{"formula": "Al₇As₆P", "sg": "R3m", "xc": "GFN1-xTB (tight binding)", "cell volume (hexagonal axes) [Å³]": 907.9, "number of atoms in the cell": 42, "volume per atom [Å³]": 21.62}
{"formula": "copper cadmium indium selenide (Cu₂CdIn₂Se₅)", "sg": "Cm", "xc": "r²SCAN+rVV10", "conventional cell volume [Å³]": 500.4, "number of formula units Z": 2}
{"formula": "Cs6Ta5NbBrF35", "sg": "P1", "xc": "r²SCAN+rVV10", "unit-cell volume [Å³]": 859.2, "number of formula units Z": 1}
{"formula": "cesium iridium hydride (Cs₃Ir₂H₉)", "sg": "P6₃/mmc", "xc": "DFT-r2SCAN", "unit cell volume [Å³]": 528.1, "number of atoms in the cell": 28, "volume per atom [Å³]": 18.86}
{"formula": "iron aluminum germanide (Fe₆AlGe)", "sg": "P4/mmm", "xc": "BEEF-vdW", "volume of the conventional unit cell [Å³]": 97.64, "number of formula units Z": 1}
{"formula": "vacancy-ordered double perovskite cesium tellurium chloride", "xc": "DFT-r2SCAN", "volume of the conventional unit cell (36 atoms) [Å³]": 1173}
{"formula": "GeSi5", "sg": "P2/m", "xc": "GFN1-xTB (tight binding)", "conventional cell volume (Z = 2) [Å³]": 268.0}
{"formula": "Ba2AlBiO6", "sg": "Fm-3m", "xc": "SevenNet-0 (machine-learned potential)", "conventional cell volume (40 atoms) [Å³]": 563.5}
{"formula": "HInSSi₂", "sg": "P3m1", "xc": "DFT (LDA)", "unit cell volume [Å³]": 100.1, "number of formula units Z": 1}
{"formula": "WSn2NbS8", "sg": "P3m1", "xc": "PBE+D3(BJ)", "unit cell volume [Å³]": 238.4, "number of formula units Z": 1}
{"formula": "HfNiGa₂ intermetallic", "sg": "Cmcm", "xc": "DFT-r2SCAN", "unit-cell volume [Å³]": 239.8, "number of atoms in the cell": 16}
{"formula": "ZrO2", "sg": "P42/nmc", "xc": "RPBE", "unit cell volume (Z = 2) [Å³]": 71.19, "volume per atom [Å³]": 11.86}
{"formula": "AsAuO₄", "sg": "C2/c", "xc": "r²SCAN+rVV10", "unit-cell volume [Å³]": 348.2, "number of atoms in the cell": 24, "volume per atom [Å³]": 14.51}
{"formula": "Cr₃Al intermetallic", "sg": "Pm3̄n", "xc": "DFT-PBEsol", "volume of the conventional unit cell [Å³]": 93.74, "number of atoms in the cell": 8}
{"formula": "zirconium molybdenum nitride (ZrMoN₂)", "sg": "P4/mmm", "xc": "DFT-PBE", "conventional cell volume (Z = 1) [Å³]": 44.61}
{"formula": "strontium iron nitride (SrFeN₂)", "sg": "P2₁/c", "xc": "PET-OMat-S (machine-learned potential)", "conventional cell volume [Å³]": 232.0, "number of atoms in the cell": 16}